{"compound": "pyrochlore Y2Ti2O7", "space_group": "Fd-3m", "method": "DD-RSH-CAM with spin-orbit coupling", "calculated excess of the smallest direct bandgap over the fundamental bandgap at the DD-RSH-CAM level [eV]": 0.03}